DFT results

At the r²SCAN level, Cr5B6 in Cmmm shows a n(Cr 3d) per atom summed over filled states of 5.1, a normalized first moment of the occupied Cr 3d projected density of states about E_F of -2.94 eV, a n(B 2p) per atom summed over filled states of 2.5 and a normalized first moment of the occupied B 2p projected density of states about E_F of -5.67 eV. At the r²SCAN level, GaPt6Ni2 in P4_2/mnm shows a n(Ga 4p) per atom summed over filled states of 2.3 and a normalized first moment of the occupied Ga 4p projected density of states about E_F of -4.93 eV.